DFT results

monoclinic Na₃Pa₂ZrTe₆ in #12; r2SCAN+rVV10; main component V_zz of the EFG tensor at Zr: -2.43 ×10²¹ V/m²; quadrupole asymmetry parameter for zirconium: 0.27; magnitude of the Zr quadrupole coupling constant: 10.3 MHz; highest-frequency Zr NQR line: 3.05 MHz
tetragonal La₉In₂Ga in #123; DFT-r2SCAN; main component V_zz of the EFG tensor at In: 0.71 ×10²¹ V/m²; quadrupole asymmetry parameter for indium: 0.00; magnitude of the In quadrupole coupling constant: 13.3 MHz; highest-frequency In NQR line: 2.21 MHz; main component V_zz of the EFG tensor at Ga: -0.88 ×10²¹ V/m²; quadrupole asymmetry parameter for gallium: 0.00
Ag6RhF8 in R-3m; DFT-r2SCAN; main component V_zz of the EFG tensor at Ag: 3.84 ×10²¹ V/m²; quadrupole asymmetry parameter for silver: 0.16; main component V_zz of the EFG tensor at Rh: 0.49 ×10²¹ V/m²; quadrupole asymmetry parameter for rhodium: 0.00
trigonal Sc₄C₂F₃ in #164; r2SCAN+rVV10; main component V_zz of the EFG tensor at C: 0.40 ×10²¹ V/m²; quadrupole asymmetry parameter for carbon: 0.00
monoclinic Cs₂LaYSe₄ in #10; r2SCAN+rVV10; main component V_zz of the EFG tensor at La: 5.03 ×10²¹ V/m²; quadrupole asymmetry parameter for lanthanum: 0.38; magnitude of the La quadrupole coupling constant: 25.0 MHz; highest-frequency La NQR line: 5.29 MHz; main component V_zz of the EFG tensor at Y: 1.85 ×10²¹ V/m²; quadrupole asymmetry parameter for yttrium: 0.04
rhombohedral RbAuCl₂ in #166; r2SCAN+rVV10; main component V_zz of the EFG tensor at Rb: 3.44 ×10²¹ V/m²; quadrupole asymmetry parameter for rubidium: 0.00; magnitude of the Rb quadrupole coupling constant: 11.1 MHz; highest-frequency Rb NQR line: 5.56 MHz; main component V_zz of the EFG tensor at Cl: 17.0 ×10²¹ V/m²; quadrupole asymmetry parameter for chlorine: 0.00
triclinic LiCrV(P₂O₇)₂ in #1; r2SCAN+U; main component V_zz of the EFG tensor at Li: 0.148 ×10²¹ V/m²; quadrupole asymmetry parameter for lithium: 0.52; magnitude of the Li quadrupole coupling constant: 0.143 MHz; highest-frequency Li NQR line: 0.075 MHz; main component V_zz of the EFG tensor at Cr: 1.91 ×10²¹ V/m²; quadrupole asymmetry parameter for chromium: 0.74
orthorhombic GdY₂PdPt₂In₃ in #38; DFT-r2SCAN; main component V_zz of the EFG tensor at Pd: 4.54 ×10²¹ V/m²; quadrupole asymmetry parameter for palladium: 0.23; magnitude of the Pd quadrupole coupling constant: 72.4 MHz; highest-frequency Pd NQR line: 21.5 MHz
tetragonal Sc₂MgAg₂ in #127; DFT-r2SCAN; main component V_zz of the EFG tensor at Sc: 1.89 ×10²¹ V/m²; quadrupole asymmetry parameter for scandium: 0.44; magnitude of the Sc quadrupole coupling constant: 10.1 MHz; highest-frequency Sc NQR line: 2.11 MHz; main component V_zz of the EFG tensor at Mg: 1.60 ×10²¹ V/m²; quadrupole asymmetry parameter for magnesium: 0.00
rhombohedral Sr₆YRh(BO₃)₆ in #148; DFT-r2SCAN; main component V_zz of the EFG tensor at Rh: -1.42 ×10²¹ V/m²; quadrupole asymmetry parameter for rhodium: 0.00; main component V_zz of the EFG tensor at B: 2.66 ×10²¹ V/m²; quadrupole asymmetry parameter for boron: 0.21; magnitude of the B quadrupole coupling constant: 2.61 MHz; highest-frequency B NQR line: 1.32 MHz
orthorhombic MgAu₂Al₃ in #26; DFT-r2SCAN; main component V_zz of the EFG tensor at Mg: 0.83 ×10²¹ V/m²; quadrupole asymmetry parameter for magnesium: 0.21; magnitude of the Mg quadrupole coupling constant: 4.01 MHz; highest-frequency Mg NQR line: 1.19 MHz
monoclinic Pt₂B in #14; DFT-r2SCAN; main component V_zz of the EFG tensor at B: 0.34 ×10²¹ V/m²; quadrupole asymmetry parameter for boron: 0.49; magnitude of the B quadrupole coupling constant: 0.335 MHz; highest-frequency B NQR line: 0.174 MHz
orthorhombic Li₂InAlF₆ in #44; DFT-r2SCAN; main component V_zz of the EFG tensor at Li: 0.095 ×10²¹ V/m²; quadrupole asymmetry parameter for lithium: 0.24; magnitude of the Li quadrupole coupling constant: 0.092 MHz; highest-frequency Li NQR line: 0.046 MHz; main component V_zz of the EFG tensor at In: 4.19 ×10²¹ V/m²; quadrupole asymmetry parameter for indium: 0.96
monoclinic C₃H₁₁AlOSi in #15; r2SCAN+rVV10; main component V_zz of the EFG tensor at Al: -3.46 ×10²¹ V/m²; quadrupole asymmetry parameter for aluminum: 0.65; magnitude of the Al quadrupole coupling constant: 12.3 MHz; highest-frequency Al NQR line: 3.44 MHz; main component V_zz of the EFG tensor at Si: 5.76 ×10²¹ V/m²; quadrupole asymmetry parameter for silicon: 0.09
NiPd3Zn in C2/c; DFT-r2SCAN; main component V_zz of the EFG tensor at Ni: 2.11 ×10²¹ V/m²; quadrupole asymmetry parameter for nickel: 0.60; magnitude of the Ni quadrupole coupling constant: 8.26 MHz; highest-frequency Ni NQR line: 4.37 MHz; main component V_zz of the EFG tensor at Zn: -1.73 ×10²¹ V/m²; quadrupole asymmetry parameter for zinc: 0.31
monoclinic Sr₂ZnTaO₆ in #12; DFT-r2SCAN; main component V_zz of the EFG tensor at Sr: -2.40 ×10²¹ V/m²; quadrupole asymmetry parameter for strontium: 0.51; magnitude of the Sr quadrupole coupling constant: 17.7 MHz; highest-frequency Sr NQR line: 2.89 MHz; main component V_zz of the EFG tensor at Zn: 0.26 ×10²¹ V/m²; quadrupole asymmetry parameter for zinc: 0.58